DFT results

When a ruthenium ditelluride (111) (Pa-3)/tungsten diselenide (0001) (P6_3/mmc) stack is calculated with r²SCAN+rVV10, the work of separation is 0.383 J/m², the shortest distance across is 3.48 Å and the interface dipole is 0.123 eV.
We ran BEEF-vdW on the neutral V_Sn defect (next to 3 Rh) in hexagonal IrMg4RhSn2 (space group P-6m2) (32-atom cell, from the pure elements) (remark: doubtful: it includes the strain energy of another functional's geometry) and found that its formation energy is 2.36 eV.
When tetragonal AsHgP (space group P4_12_12) is calculated with r²SCAN+rVV10, the bulk modulus is 58 GPa.
When tetragonal Al4CoGe2Y2 (space group I4/mmm) is calculated with r2SCAN, the mean Bader basin volume (Y) is 16.3 Å³, the mean Bader basin volume (Co) is 32.3 Å³, the mean Bader basin volume (Al) is 9.3 Å³ and the mean Bader basin volume (Ge) is 31.1 Å³.
We ran r2SCAN on tetragonal BHf2Ir4Ni2 (space group I4/mmm) and found that its elastic constant (C11) is 456 GPa, its elastic constant (C12) is 154 GPa, its elastic constant (C13) is 187 GPa, its elastic constant (C33) is 384 GPa, its elastic constant (C44) is 104 GPa and its elastic constant (C66) is 99.1 GPa.
We ran r²SCAN+U on triclinic CoCsO8Se2 (space group P-1) and found that its hole mass (at 9° from b) is 4.2 m_e, its hole mass (at 7° from [101]) is 9.2 m_e and its hole mass (at 30° from the normal to the bc plane) is 10 m_e.
We ran B3LYP on tetragonal Fe2Ge3 (space group P-4c2) and found that its volume is 15.5 Å³/atom.
We ran PBEsol on tetragonal AuPtTi (space group P4/nmm) (remark: without LO-TO splitting) and found that its highest zone-center phonon frequency is 266 cm-1.
We ran HSE06 on orthorhombic ErNaO6Ti2 (space group Pmc2_1) (remark: 4f levels left out) and found that its calculated least direct gap is 4.57 eV and its calculated band gap with spin-orbit coupling is 4.55 eV.
When cubic CoF6Rb2 (space group Fm-3m) is calculated with r²SCAN+U (remark: without LO-TO splitting), the highest zone-center phonon frequency is 641 cm-1.
We ran HSE12 on D03 Fe3Ga (remark: doubtful) and found that its lowest optical phonon at the zone centre (negative if imaginary) is 150.2 cm⁻¹.
We ran HSE06 + SOC on holes in quartz-type boron arsenate (space group P3_121) (remark: The holes are so heavy that they may hop rather than move in bands, which the calculation assumes) and found that its Seebeck coefficient at 300 K (doping 1e+18 per cm³) is 808 μV/K, its Seebeck coefficient at 300 K (doping 1e+19 per cm³) is 610 μV/K, its Seebeck coefficient at 300 K (doping 1e+20 per cm³) is 412 μV/K and its Seebeck coefficient at 300 K (doping 1e+21 per cm³) is 216 μV/K.